Y2CoZn2 (C2/m) by DFT-r2SCAN => E_above_hull 74 meV per atom, cohesive energy 3.44 eV atom⁻¹, electronic DOS g(EF) 0.63 per eV per atom, unrenormalized Sommerfeld coefficient γ0 7.40 mJ/(mol K²), density 6.01 g/cm^3
Y2Cu4ZnGe3 (P-4m2) by DFT-r2SCAN => E_above_hull 18 meV per atom, cohesive energy 4.21 eV atom⁻¹, electronic DOS g(EF) 0.30 per eV per atom, unrenormalized Sommerfeld coefficient γ0 7.1 mJ/(mol K²), density 7.18 g/cm^3